Computed values

crystal	symmetry	functional	remark	result
CuO2Sc	C2/m	PBEsol	doubtful: it relaxed to a cell whose proportions differ from the given one's by over 8%	volume of the conventional unit cell 100.2 Å³; number of formula units Z 2; volume per atom 12.53 Å³
Ca2O5Ti2	Pmmm	PBEsol	doubtful: it relaxed to a cell whose proportions differ from the given one's by over 8%	volume of the conventional unit cell 112.0 Å³; number of atoms in the cell 9; volume per atom 12.45 Å³
W4MoC5	Amm2	PBEsol	-	volume of the conventional unit cell (20 atoms) 205.3 Å³
CaPtGe	P213	PBEsol	-	volume of the conventional unit cell 266.1 Å³; number of atoms in the cell 12; volume per atom 22.17 Å³
CaMnSi	Pnma	r2SCAN	-	volume of the conventional unit cell 243.8 Å³; number of formula units Z 4
spinel cadmium chromium selenide	Fd-3m	PBEsol	-	volume of the conventional unit cell (56 atoms) 1220 Å³
BaMg4Sn2	P42/mnm	r2SCAN	-	volume of the conventional unit cell 386.1 Å³; number of atoms in the cell 14
AuCoCu2Sn4	P3m1	PBE	-	volume of the conventional unit cell (Z = 1) 157.2 Å³
CsAuF6 (cesium hexafluoroaurate)	R-3m	PBEsol+D3(BJ)	-	volume of the conventional unit cell (hexagonal axes) 427.0 Å³; number of atoms in the cell 24
AlCY2Zn	P4/mmm	r2SCAN	-	volume of the conventional unit cell 96.81 Å³; number of atoms in the cell 5; volume per atom 19.36 Å³
TiAg2	P4/nmm	SevenNet-l3i5 (machine-learned potential)	-	volume of the conventional unit cell (6 atoms) 107.9 Å³
h-tungsten(VI) oxide	P6/mmm	MACE-MPA-0 (machine-learned potential)	-	volume of the conventional unit cell (12 atoms) 188.4 Å³
Cu2Ta	Fmmm	r2SCAN	-	volume of the conventional unit cell 164.2 Å³; number of atoms in the cell 12; volume per atom 13.69 Å³
Ta2S5	C2/c	r2SCAN	-	volume of the conventional unit cell 615.7 Å³; number of atoms in the cell 28; volume per atom 21.99 Å³
ErS8Sm3Tl4	R-3m	r2SCAN+rVV10	-	volume of the conventional unit cell (hexagonal axes, Z = 3) 1268 Å³
AgAsCu2S4	I-42m	HSE06	-	volume of the conventional unit cell 316.3 Å³; number of formula units Z 2
Pt2Ta	Cmcm	OFR2	-	volume of the conventional unit cell 191.3 Å³; number of atoms in the cell 12
GeS4Zn2	I-42m	r2SCAN	-	volume of the conventional unit cell (14 atoms) 297.4 Å³
Br3FNa4	Pm-3m	PBEsol+D3(BJ)	-	volume of the conventional unit cell (Z = 1) 177.8 Å³
BiPd	R-3m	MACE-MPA-0 (machine-learned potential)	-	volume of the conventional unit cell (hexagonal axes, Z = 3) 138.0 Å³
alpha-magnesium bismuthide	-	r2SCAN	-	volume of the conventional unit cell (5 atoms) 138.8 Å³
Pd2RaSb	Pnma	r2SCAN	-	volume of the conventional unit cell 402.6 Å³; number of formula units Z 4
ordered Mg0.5Cd0.5CoO2	Cmmm	PBEsol	-	volume of the conventional unit cell (16 atoms) 162.2 Å³; volume per atom 10.14 Å³
InN (indium nitride)	F-43m	r2SCAN	-	volume of the conventional unit cell 125.0 Å³; number of formula units Z 4
As2BaHfO8	P-3	r2SCAN	-	volume of the conventional unit cell (12 atoms) 185.9 Å³
GaInN2	P3m1	MACE-MPA-0 (machine-learned potential)	-	volume of the conventional unit cell 55.32 Å³; number of formula units Z 1
As4Te3S3	P21	r2SCAN+rVV10	-	volume of the conventional unit cell 543.6 Å³; number of formula units Z 2
TbFe4B	P6/mmm	r2SCAN	-	volume of the conventional unit cell 157.4 Å³; number of atoms in the cell 12
ordered Ga0.6Al0.4P0.4Sb0.6	R3m	PET-OMAD-S (machine-learned potential)	-	volume of the conventional unit cell (hexagonal axes) 749.3 Å³; number of atoms in the cell 30; volume per atom 24.98 Å³
rhombohedral tungsten disulfide	-	vdW-DF-cx	-	volume of the conventional unit cell (hexagonal axes, 9 atoms) 158.8 Å³
TaC (tantalum carbide)	P3m1	r2SCAN	-	volume of the conventional unit cell 278.4 Å³; number of formula units Z 10
Hg2MgS6Zn3	Cm	PET-OMAD-S (machine-learned potential)	-	volume of the conventional unit cell (Z = 2) 518.9 Å³; volume per atom 21.62 Å³